Crystal & Symmetry & Method & Result \\
\hline
TiRu & P-6m2 & PBEsol & cell volume V 29.08 Å³; number of formula units Z 1 \\
Gd3YC2Te2 & P3m1 & r²SCAN & cell volume V 184.1 Å³; number of atoms in the cell 8 \\
A15 Nb3Sn & Pm-3n & PBEsol & cell volume V (Z = 2) 145.1 Å³; volume per atom 18.14 Å³ \\
ScBiO2S & Cmcm & MACE-MPA-0 (machine-learned potential) & cell volume V (20 atoms) 324.2 Å³ \\
Pt4CuSb3 & Cmcm & r²SCAN+rVV10 & cell volume V (Z = 4) 615.0 Å³ \\
CaTe2 & Pnnm & PBE & cell volume V 226.3 Å³; number of atoms in the cell 6 \\
delta-CsPbI3 & - & PBE & cell volume V (Z = 4) 967.4 Å³; volume per atom 48.37 Å³ \\
RbTi4N5 & R-3m & r²SCAN & cell volume V (hexagonal axes, Z = 3) 333.9 Å³ \\
CaEuPBr & R3m & r²SCAN+rVV10 & cell volume V (hexagonal axes, Z = 3) 331.4 Å³; volume per atom 27.62 Å³ \\
La8ScMg2 & C2/m & r²SCAN & cell volume V 744.9 Å³; number of formula units Z 2 \\
PbSO & P21212 & PBEsol & cell volume V (12 atoms) 248.2 Å³ \\
chalcopyrite CdGeP2 & I-42d & PET-OMat-S (machine-learned potential) & cell volume V (16 atoms) 369.8 Å³ \\
SrCoO2 & I-42d & r²SCAN+U & cell volume V 225.6 Å³; number of atoms in the cell 16 \\
PtCu3 & Pm-3m & PET-OMAD-S (machine-learned potential) & cell volume V 49.28 Å³; number of atoms in the cell 4 \\
CeGa & R-3m & PET-OMat-S (machine-learned potential) & cell volume V (hexagonal axes, Z = 3) 135.3 Å³; volume per atom 22.54 Å³ \\
Nb6C2O3N & Cm & HSE06 & cell volume V 277.6 Å³; number of formula units Z 2 \\
CoNi2Te2 & Ibam & r²SCAN+rVV10 & cell volume V 319.3 Å³; number of formula units Z 4 \\
In2GaPAs2 & Cm & PBEsol & cell volume V (12 atoms) 303.7 Å³ \\
RuSi2 & I4/mcm & OFR2 & cell volume V (12 atoms) 167.8 Å³ \\
CuAuClI & Pmm2 & LDA+U & cell volume V 97.76 Å³; number of atoms in the cell 4 \\
ScRuCo2C & P4/mmm & optB88-vdW & cell volume V (Z = 1) 59.59 Å³ \\
TiS & P63/mmc & PBEsol & cell volume V 57.03 Å³; number of atoms in the cell 4 \\
LaPt3B & Imma & r²SCAN & cell volume V (20 atoms) 360.2 Å³ \\
Ba4RhTeI2 & P2/m & r²SCAN+rVV10 & cell volume V 328.8 Å³; number of formula units Z 1 \\
KSbBr2Cl2 & P2/c & r²SCAN+rVV10 & cell volume V 378.5 Å³; number of formula units Z 2; volume per atom 31.54 Å³ \\
Sc2TaNbGe2 & P-4m2 & MS1 & cell volume V (6 atoms) 112.9 Å³ \\
Ga2SbSe & R-3m & PBEsol & cell volume V (hexagonal axes) 259.0 Å³; number of atoms in the cell 12 \\
Si7Ge & I-42m & PBEsol & cell volume V (16 atoms) 325.7 Å³ \\
TaSiC2 & P63mc & r²SCAN & cell volume V 98.48 Å³; number of atoms in the cell 8 \\
Zr4PdPt3In8 & I4/mmm & PET-OMat-S (machine-learned potential) & cell volume V (32 atoms) 643.8 Å³ \\
AuCuSn2 & P-3m1 & PET-OMat-S (machine-learned potential) & cell volume V (Z = 3) 259.3 Å³; volume per atom 21.61 Å³ \\
LiB6 & Pm-3m & r²SCAN & cell volume V (Z = 1) 70.42 Å³ \\